Computed values

According to r²SCAN, ordered Mg0.5Zn0.5In [R-3m, #166] has an unscreened plasma energy of the conduction electrons of 8.05 eV, a minimum unscreened ħω_p over polarizations of 6.13 eV, a lowest volume plasmon energy E_p of 11.43 eV, a localized surface plasmon resonance quality factor −ε_1/ε_2 at 633 nm of 1.1, a solar absorptance α_s (opaque) of 16 % and a daylight transmittance of a 10 nm film of 11 %. At the r²SCAN level, TlCuNpS3 [Cmcm, #63] shows an energy separation between the spin-up and spin-down valence band maxima of 0.12 eV and a fully spin-polarised energy range at the bottom of the conduction band of 0.74 eV.